DFT results

Crystal & Symmetry & Functional & Result \\
\hline
InY14La & Amm2 & DFT-r2SCAN & E_hull 66 meV/atom; atomization energy per atom 4.03 eV atom⁻¹; density of states at the Fermi energy 0.89 per eV per atom; band value of the electronic specific heat coefficient 33.4 mJ/(mol K²); crystal density 4.74 g/cm3 \\
Al2Cu2PdFeTi2 & P-4m2 & DFT-r2SCAN & E_hull 11 meV/atom; atomization energy per atom 4.59 eV atom⁻¹; density of states at the Fermi energy 0.59 per eV per atom; band value of the electronic specific heat coefficient 11.12 mJ/(mol K²); crystal density 6.65 g/cm3 \\
Al3Ag8Sr3 & C2/m & DFT-r2SCAN & E_hull 58 meV/atom; atomization energy per atom 3.02 eV atom⁻¹; density of states at the Fermi energy 0.42 per eV per atom; band value of the electronic specific heat coefficient 13.9 mJ/(mol K²); crystal density 6.43 g/cm3 \\
Ir4Pu3P4 & Immm & DFT-r2SCAN & E_hull 0.0 meV/atom; atomization energy per atom 5.82 eV atom⁻¹; density of states at the Fermi energy 0.54 per eV per atom; band value of the electronic specific heat coefficient 14.0 mJ/(mol K²); crystal density 13.97 g/cm3; DFT+SOC formation energy -1.097 eV atom⁻¹ \\